{"compound": "Mg₂Si₂PSbAs₂", "space_group": "C2", "method": "RS-DDH", "theoretical band gap [eV]": 1.52}
{"compound": "Nd₆Si₄S₁₇", "space_group": "P1̄", "method": "HSE06", "remark": "4f levels left out", "theoretical least direct gap [eV]": 3.47}